First-principles data

Task: estimate the BEEF-vdW result for a nanosheet of Hf5Se6Te4.
Answer: valence band maximum below the vacuum level 5.2 eV

Q: What does r2SCAN+rVV10 give for Ba3Ag2Zn2P4 [No. 164]?
A: The C_abs/V of a small sphere in water (400–700 nm) is 9.2 μm²/μm³ and the C_abs/V of a small sphere in water (700–1350 nm) is 0.61 μm²/μm³.

Q: What does r2SCAN meta-GGA give for Sr2MgPt4As3 [No. 115]?
A: The g(EF) is 0.47 per eV per atom.

Q: What does r2SCAN meta-GGA give for Zn2Ga [No. 139]?
A: The average interband contribution to Im(ε) in the 800–2500 nm range is 20.